First-principles data

Within PBEsol, V4Mn3Mo in Im-3m is found to have a unit cell volume of 194.2 Å³ and a number of atoms in the cell of 16. Within PBEsol, Si<sub>2</sub>GeSn in R3m is found to have a unit cell volume (hexagonal axes) of 289.0 Å³ and a number of formula units Z of 3. Within SevenNet-0 (machine-learned potential), Sc<sub>3</sub>Al in Pm-3m is found to have a unit cell volume of 86.65 Å³ and a number of formula units Z of 1. Within LDA, tetragonal RbK2ReO4 in I-4, tetragonal is found to have a unit cell volume of 286.7 Å³ and a number of formula units Z of 2. diiron arsenide in P4/nmm was studied in optB88-vdW, where its unit cell volume (Z = 2) equals 76.62 Å³. GdY5Ag4Al2 in I4/mmm was studied in HSE06, where its unit cell volume equals 578.7 Å³, its number of formula units Z equals 2 and its volume per atom equals 24.11 Å³. LuNbO3 in Pnma was studied in r²SCAN+rVV10, where its unit cell volume equals 237.2 Å³ and its number of atoms in the cell equals 20. Within r2SCAN, molybdenum mononitride in P6<sub>3</sub>/mmc is found to have a unit cell volume of 79.90 Å³ and a number of formula units Z of 4. Within r²SCAN+U, V2W2O11 in P21/c is found to have a unit cell volume of 843.6 Å³, a number of atoms in the cell of 60 and a volume per atom of 14.06 Å³. Within PBEsol, PtCu<sub>4</sub> in R-3m is found to have a unit cell volume (hexagonal axes, 15 atoms) of 184.4 Å³. Within LDA, monoclinic Hg3 Mg1 S1 Se1 Te2 in Pm is found to have a unit cell volume of 236.8 Å³ and a number of formula units Z of 1. Within LDA, Al<sub>3</sub>Ga<sub>3</sub>WO<sub>12</sub> in R3 is found to have a unit cell volume (hexagonal axes, Z = 3) of 532.2 Å³. Within PBE, PtCo3SiGe3 in Pm is found to have a unit cell volume (8 atoms) of 110.4 Å³. Within PBEsol, FePt<sub>2</sub>Cu in P4/mmm is found to have a unit cell volume of 53.31 Å³ and a number of atoms in the cell of 4. Within MACE-MPA-0 (machine-learned potential), Co<sub>3</sub>Ag<sub>3</sub>Sn<sub>2</sub> in Pmm2 is found to have a unit cell volume (Z = 1) of 130.0 Å³. Mg<sub>2</sub>FeNiF<sub>8</sub> in Immm was studied in SevenNet-l3i5 (machine-learned potential), where its unit cell volume equals 281.6 Å³, its number of formula units Z equals 2 and its volume per atom equals 11.73 Å³. Cs2LaTe2Cl in P-3m1 was studied in r²SCAN+rVV10, where its unit cell volume (6 atoms) equals 253.6 Å³. Within PBEsol, Ti<sub>3</sub>Ir<sub>2</sub>Ga<sub>3</sub> in P-62m is found to have a unit cell volume of 123.7 Å³ and a number of atoms in the cell of 8. Ba<sub>2</sub>PdGa in R3m was studied in r²SCAN+rVV10, where its unit cell volume (hexagonal axes) equals 456.7 Å³ and its number of formula units Z equals 3. SrAl<sub>2</sub>ZrO<sub>6</sub> in R32 was studied in PBEsol, where its unit cell volume (hexagonal axes) equals 305.8 Å³ and its number of atoms in the cell equals 30. Within LDA, Ca3Ag3PBi2 in P-6 is found to have a unit cell volume of 202.8 Å³ and a number of formula units Z of 1. FeWCl<sub>7</sub> in P1 was studied in r²SCAN+D3(BJ), where its unit cell volume (Z = 2) equals 442.9 Å³ and its volume per atom equals 24.61 Å³. Within r2SCAN, V<sub>5</sub>SnB<sub>2</sub> in I4/mcm is found to have a unit cell volume of 397.4 Å³ and a number of atoms in the cell of 32. Within rSCAN, MoReIrGe in F-43m is found to have a unit cell volume (16 atoms) of 235.9 Å³.